Within DFT (r2SCAN), triclinic CsTaOBrCl3 (P1, no. 1) is found to have a mean nearest-neighbour distance of Br of 2.536 Å.